r2SCAN run on IrPtGe4 (space group I41/amd) finished: germanium electric field gradient (V_zz) = -4.25 ×10²¹ V/m², asymmetry parameter of the electric field gradient at Ge = 0.97, magnitude of the Ge quadrupole coupling constant = 20.1 MHz, Ge NQR frequency ν_NQR (highest line) = 3.08 MHz